DFT results

PbSn(BO3)2 [R-3, no. 148]
functional: DFT (r2SCAN)
total spin moment: 0.00 μB per formula unit

Mg3Nb2O8 [Cmce, no. 64]
functional: DFT (r2SCAN)
total spin moment: 0.00 μB per formula unit

Ba16BeMn7I48 [P-1, no. 2]
functional: r2SCAN+U+rVV10
remark: the magnetic order is undecided
total spin moment: 5.00 μB per formula unit

Co2Si [Pnma]
functional: MVS
total spin moment: 1.69 μB per formula unit

Ti6Al2C [Fm-3m, no. 225]
functional: OFR2
remark: the magnetic order is undecided
total spin moment: 2.04 μB per formula unit

Ba6IrPd2 [Pnnm, no. 58]
functional: DFT (r2SCAN)
remark: the magnetic order is undecided
total spin moment: 0.5 μB per formula unit

Pb2FeWO6 [Fm-3m, no. 225]
functional: TASK
total spin moment: 4.0 μB per formula unit

Heusler DyAu2In
functional: hybrid DFT (HSE06)
remark: other calculations of this phase find no net moment
total spin moment: 5.09 μB per formula unit

La2C [R-3m, no. 166]
functional: optB86b-vdW
total spin moment: 0.00 μB per formula unit

HfFeP [Pnma]
functional: DFT (r2SCAN)
total spin moment: 0.00 μB per formula unit

SrCaAs2O7 [P21/c, no. 14]
functional: DFT (r2SCAN)
total spin moment: 0.00 μB per formula unit

CsYbGaSe3 [Cmcm, no. 63]
functional: DFT (r2SCAN)
remark: the magnetic order is undecided
total spin moment: 0.21 μB per formula unit